Computed values

α-NiS [P63/mmc] / PBEsol / conventional cell volume (Z = 2): 50.98 Å³
Co2CdGe2 [P-3m1, no. 164] / r²SCAN / conventional cell volume: 74.11 Å³ / number of atoms in the cell: 5 / volume per atom: 14.82 Å³